Simulation summary

1. AgCu2PS4 in Pmn21: r2SCAN elastic stiffness C11 113 GPa, elastic stiffness C12 61.6 GPa, elastic stiffness C13 55.1 GPa, elastic stiffness C22 111 GPa, elastic stiffness C23 48.2 GPa, elastic stiffness C33 145 GPa
2. rhombohedral Ag2Mg4Ba in R-3m, no. 166: r2SCAN density of states at the Fermi energy 0.48 per eV per atom
3. monoclinic InTeSe3 in P21/m, no. 11: r2SCAN+rVV10 occupied Te 5p band centre relative to E_F -3.86 eV, per-atom electron population of the occupied Se(4p) states 4.4, occupied Se 4p band centre relative to E_F -2.63 eV
4. trigonal Ni2CaRb3F9 in P-3m1, no. 164: r2SCAN+U main component V_zz of the EFG tensor at Ca -0.54 ×10²¹ V/m², η_Q(Ca) 0.00, abs(C_Q) for Ca 0.532 MHz, frequency of the uppermost Ca NQR line 0.114 MHz, main component V_zz of the EFG tensor at Ni 0.036 ×10²¹ V/m², η_Q(Ni) 0.00